Calculated properties

## SrGeTeO6 (space group P312)
r2SCAN results
remark: signs depend on the cell's orientation
optical-phonon contribution to the Pockels tensor element r22: 0.25 pm/V
optical-phonon contribution to the Pockels tensor element r41: 0.04 pm/V

## TlVO2(SO4)·3H2O (space group P2_1)
r2SCAN results
remark: signs depend on the cell's orientation
optical-phonon contribution to the Pockels tensor element r22: -5.40 pm/V
optical-phonon contribution to the Pockels tensor element r61: -4.37 pm/V
optical-phonon contribution to the Pockels tensor element r32: 4.30 pm/V
optical-phonon contribution to the Pockels tensor element r12: -1.68 pm/V
optical-phonon contribution to the Pockels tensor element r43: 3.28 pm/V
optical-phonon contribution to the Pockels tensor element r41: 1.38 pm/V

## Nb12MoO33 (space group P1)
r2SCAN results
remark: signs depend on the cell's orientation
optical-phonon contribution to the Pockels tensor element r31: -0.48 pm/V
optical-phonon contribution to the Pockels tensor element r41: -0.56 pm/V
optical-phonon contribution to the Pockels tensor element r62: -0.48 pm/V
optical-phonon contribution to the Pockels tensor element r53: 0.47 pm/V
optical-phonon contribution to the Pockels tensor element r21: 0.23 pm/V
optical-phonon contribution to the Pockels tensor element r11: -0.22 pm/V

## BaSrMgSi2O7 (space group P21)
r2SCAN results
remark: signs depend on the cell's orientation
optical-phonon contribution to the Pockels tensor element r43: -0.38 pm/V
optical-phonon contribution to the Pockels tensor element r32: -0.22 pm/V
optical-phonon contribution to the Pockels tensor element r63: 0.25 pm/V
optical-phonon contribution to the Pockels tensor element r52: 0.24 pm/V
optical-phonon contribution to the Pockels tensor element r41: 0.12 pm/V
optical-phonon contribution to the Pockels tensor element r22: -0.01 pm/V

## MgP2 (space group P4_32_12)
r2SCAN results
remark: signs depend on the cell's orientation
optical-phonon contribution to the Pockels tensor element r41: 0.06 pm/V

## RbIO3 (space group R3m)
r2SCAN results
remark: signs depend on the cell's orientation
optical-phonon contribution to the Pockels tensor element r33: -3.13 pm/V
optical-phonon contribution to the Pockels tensor element r51: -2.26 pm/V
optical-phonon contribution to the Pockels tensor element r13: -1.76 pm/V
optical-phonon contribution to the Pockels tensor element r22: 1.61 pm/V

## AsSeS (space group P2_1)
r²SCAN and r²SCAN+rVV10 results
remark: signs depend on the cell's orientation
optical-phonon contribution to the Pockels tensor element r22: 3.08 pm/V
optical-phonon contribution to the Pockels tensor element r12: -1.37 pm/V
optical-phonon contribution to the Pockels tensor element r41: 1.03 pm/V
optical-phonon contribution to the Pockels tensor element r43: -1.11 pm/V
optical-phonon contribution to the Pockels tensor element r61: -0.11 pm/V
optical-phonon contribution to the Pockels tensor element r52: -0.17 pm/V

## Pb2B2O5 (space group P1)
r2SCAN results
remark: signs depend on the cell's orientation
optical-phonon contribution to the Pockels tensor element r51: -1.06 pm/V
optical-phonon contribution to the Pockels tensor element r23: -1.41 pm/V
optical-phonon contribution to the Pockels tensor element r63: -0.36 pm/V
optical-phonon contribution to the Pockels tensor element r11: -0.90 pm/V
optical-phonon contribution to the Pockels tensor element r21: 0.39 pm/V
optical-phonon contribution to the Pockels tensor element r52: -0.15 pm/V